Simulation summary

When Ag2AuSb (P4/mmm, #123) is calculated with r2SCAN meta-GGA, the optical dielectric constant (real part, 633 nm) is -12 and the imaginary dielectric function ε2(633 nm) is 21. When YRh3P (I4mm, #107) is calculated with r2SCAN meta-GGA, the optical dielectric constant (real part, 633 nm) is -0.16 and the imaginary dielectric function ε2(633 nm) is 22. We ran r2SCAN meta-GGA on TmPtAs (P63/mmc) and found that its optical dielectric constant (real part, 633 nm) is 1.7 and its imaginary dielectric function ε2(633 nm) is 15. We ran r2SCAN meta-GGA on La2ScAu3Ge4 (P-4m2, #115) and found that its optical dielectric constant (real part, 633 nm) is 7.3 and its imaginary dielectric function ε2(633 nm) is 21. We ran r2SCAN meta-GGA on diniobium carbide (Pbcn, #60) and found that its optical dielectric constant (real part, 633 nm) is 4.1 and its imaginary dielectric function ε2(633 nm) is 21. When La4GaTeS2 (P2/m) is calculated with r2SCAN+rVV10, the optical dielectric constant (real part, 633 nm) is -0.12 and the imaginary dielectric function ε2(633 nm) is 7.2. When ScRhIrGa (F-43m) is calculated with r2SCAN meta-GGA, the optical dielectric constant (real part, 633 nm) is -3.4 and the imaginary dielectric function ε2(633 nm) is 20. When NiRh2B2 (C2/c, #15) is calculated with r2SCAN meta-GGA, the optical dielectric constant (real part, 633 nm) is 0.25 and the imaginary dielectric function ε2(633 nm) is 24. We ran r2SCAN meta-GGA on ScHf2N2 (Immm, #71) and found that its optical dielectric constant (real part, 633 nm) is 2.2 and its imaginary dielectric function ε2(633 nm) is 11. We ran r2SCAN meta-GGA on Y2Al3Si (Pmm2, #25) and found that its optical dielectric constant (real part, 633 nm) is -0.67 and its imaginary dielectric function ε2(633 nm) is 27. When Mg4AgAu15 (P4/mmm, #123) is calculated with r2SCAN meta-GGA, the optical dielectric constant (real part, 633 nm) is -12 and the imaginary dielectric function ε2(633 nm) is 5.7. We ran r2SCAN meta-GGA on Sc5Cu4Zn (P4/mmm) and found that its optical dielectric constant (real part, 633 nm) is -1.6 and its imaginary dielectric function ε2(633 nm) is 8.4.